Computed values

We ran r2SCAN+U on Rb₄U₃NpO₁₂ (Im3̄m) and found that its magnetic moment is 0.00 μ_B/atom.
When Ba₂Mn₂As₂O (C2/m) is calculated with DFT-r2SCAN, the phonon free energy F_ph(50 K) is 29 meV atom⁻¹, the phonon free energy F_ph(100 K) is 25 meV atom⁻¹, the phonon free energy F_ph(200 K) is 3 meV atom⁻¹, the phonon free energy F_ph(298 K) is -29 meV atom⁻¹, the phonon free energy F_ph(600 K) is -171 meV atom⁻¹ and the phonon free energy F_ph(1000 K) is -418 meV atom⁻¹.
When Pnma CaTiO3(010) on P42/nmc ZrO2(100) is calculated with r2SCAN+rVV10 with HSE06 band edges, the valence band offset E_v(film) − E_v(substrate) is 0.475 eV and the conduction band offset E_c(film) − E_c(substrate) is -1.29 eV.
We ran DFT-r2SCAN on V₃FeRu₂ (P4/mmm) and found that its orbital-resolved DOS at E_F for V 3d (eV⁻¹ per V atom) is 1.39, its orbital-resolved DOS at E_F for Fe 3d (eV⁻¹ per Fe atom) is 0.58 and its orbital-resolved DOS at E_F for Ru 4d (eV⁻¹ per Ru atom) is 0.47.
When F-43m NiMnSb(100) on Fdd2 Sr3As4(110) is calculated with r2SCAN+rVV10 (remark: this method failed a lab check: work of separation), the W_sep is 1.75 J/m2.
When Ca₂AlVO₅ (Cm) is calculated with r2SCAN+U and HSE06, the total (electronic + ionic) dielectric constant is 13.7.
We ran r2SCAN+rVV10 on RbCuS (Pnma) and found that its average net Bader charge per Rb atom is 0.81 e, its average net Bader charge per Cu atom is 0.25 e and its average net Bader charge per S atom is -1.07 e.
When the Sr 3d core level of ordered Ba₀.₂Sr₀.₈O (C2/m) (reference: strontium, in space group 225) is calculated with DFT-r2SCAN, the binding energy with respect to the top of the valence band is 131.06 eV, the core-level shift is -3.14 eV, the initial-state CLS is -4.75 eV and the screening contribution to ΔE_B is 1.61 eV.